First-principles data

| Compound | Symmetry | Case | Method | Binding energy of an extra helium atom to the host lattice [eV] | Relaxation volume of one He interstitial [Å3] | Total magnetic moment of the cell with one extra He atom relative to the pristine cell [Bohr magnetons] |
|---|---|---|---|---|---|---|
| BaHfN$_{2}$ | P4/nmm, No. 129 | $\mathrm{He_{i}}$ | r2SCAN meta-GGA | -0.79 | 3.5 | 0.00 |